{"compound": "orthorhombic perovskite CuO₃Se", "method": "r²SCAN", "E_hull [meV/atom]": 16, "E_coh per atom [eV atom⁻¹]": 3.76, "ρ [g cm⁻³]": 5.37}
{"compound": "Ca2CoTeO6", "space_group": "P21/c", "method": "r2SCAN+U", "E_hull [meV/atom]": 0.0, "ρ [g cm⁻³]": 5.11, "spin-orbit-corrected formation energy per atom [eV atom⁻¹]": -2.248}
{"compound": "NaMg(SO4)F·2H2O", "space_group": "P21/m", "method": "r²SCAN", "E_hull [meV/atom]": 0.0, "E_coh per atom [eV atom⁻¹]": 4.18, "ρ [g cm⁻³]": 2.44, "expt.": "density = 2.414 g/cm³ (uklonskovite, calculated from X-ray cell)"}
{"compound": "monoclinic ClI₅Na₆", "space_group": "No. 12", "method": "r2SCAN+rVV10", "E_hull [meV/atom]": 19, "E_coh per atom [eV atom⁻¹]": 2.85, "ρ [g cm⁻³]": 3.62, "spin-orbit-corrected formation energy per atom [eV atom⁻¹]": -1.553}
{"compound": "CCTO (CaCu₃O₁₂Ti₄)", "method": "r²SCAN", "E_hull [meV/atom]": 11, "E_coh per atom [eV atom⁻¹]": 5.91, "ρ [g cm⁻³]": 5.06}
{"compound": "orthorhombic Al₁₀O₁₉Si₂", "space_group": "No. 36", "method": "r²SCAN", "E_hull [meV/atom]": 81, "E_coh per atom [eV atom⁻¹]": 6.38, "ρ [g cm⁻³]": 3.13, "expt.": "Al5SiO9.5 (alloy, mullite, Pbam): density = 3.11 g/cm³ (single crystal, 298 K)"}
{"compound": "tetragonal CuF₆Ti", "space_group": "No. 139", "method": "r2SCAN+U", "E_hull [meV/atom]": 13, "ρ [g cm⁻³]": 3.22}
{"compound": "FrLaS2", "space_group": "P63/mmc", "method": "r2SCAN+rVV10", "E_hull [meV/atom]": 0.0, "ρ [g cm⁻³]": 5.36, "spin-orbit-corrected formation energy per atom [eV atom⁻¹]": -2.155}
{"compound": "monoclinic As₂Co₃O₈", "space_group": "No. 14", "method": "r2SCAN+U", "E_hull [meV/atom]": 0.0, "ρ [g cm⁻³]": 5.16, "expt.": "density = 5.2 g/cm³ (single crystal, X-ray density, X-ray diffraction)"}
{"compound": "monoclinic In₂S₃", "space_group": "No. 12", "method": "r2SCAN+rVV10", "E_hull [meV/atom]": 131, "E_coh per atom [eV atom⁻¹]": 3.55, "ρ [g cm⁻³]": 4.27, "expt.": "In2S3 (I41/amd): cohesive energy = 3.45 eV per atom (heats of formation); In2S3 (β, I41/amd): density = 4.613 g/cm³ (single crystal)"}
{"compound": "monoclinic ClI₂Sc₂", "space_group": "No. 12", "method": "r2SCAN+rVV10", "E_hull [meV/atom]": 6, "E_coh per atom [eV atom⁻¹]": 4.00, "ρ [g cm⁻³]": 4.02, "spin-orbit-corrected formation energy per atom [eV atom⁻¹]": -1.463}
{"compound": "Ba8AgBi5", "space_group": "I-4", "method": "r2SCAN+rVV10", "E_hull [meV/atom]": 1, "E_coh per atom [eV atom⁻¹]": 3.49, "ρ [g cm⁻³]": 6.32, "spin-orbit-corrected formation energy per atom [eV atom⁻¹]": -1.068}
{"compound": "monoclinic Ca₂O₇Os₂", "space_group": "No. 5", "method": "r²SCAN", "E_hull [meV/atom]": 0.0, "E_coh per atom [eV atom⁻¹]": 5.68, "ρ [g cm⁻³]": 7.03, "spin-orbit-corrected formation energy per atom [eV atom⁻¹]": -2.024}
{"compound": "triclinic F₄H₂K", "space_group": "No. 2", "method": "r2SCAN+rVV10", "E_hull [meV/atom]": 50, "E_coh per atom [eV atom⁻¹]": 3.18, "ρ [g cm⁻³]": 2.27}
{"compound": "Tl2WCl8", "space_group": "C2/m", "method": "r2SCAN+rVV10", "E_hull [meV/atom]": 93, "E_coh per atom [eV atom⁻¹]": 3.21, "ρ [g cm⁻³]": 4.32, "spin-orbit-corrected formation energy per atom [eV atom⁻¹]": -1.032}
{"compound": "monoclinic AgNaO₆P₂", "space_group": "No. 15", "method": "r²SCAN", "E_hull [meV/atom]": 24, "E_coh per atom [eV atom⁻¹]": 4.81, "ρ [g cm⁻³]": 3.86}